Within r²SCAN, tetragonal Au3CuSr2As4 (P-4m2) is found to have an interband ε2 (0.5 eV) of 26, an interband ε2 (0.75 eV) of 22, an interband ε2 (1 eV) of 12, an interband ε2 (1.25 eV) of 14, an interband ε2 (1.5 eV) of 8.2 and an interband ε2 (2 eV) of 12.
tetragonal Pd14TaMg (P4/mmm) was studied in r²SCAN, where its unscreened plasma energy of free electrons equals 4.12 eV, its least unscreened plasma energy over polarisations equals 3.80 eV, its plasmonic quality −ε1/ε2 at 633 nm equals 0.35, its sunlight absorbed by an opaque piece equals 33 %, its daylight through a 10 nm film equals 18 % and its width of hyperbolic range equals 0.00 eV.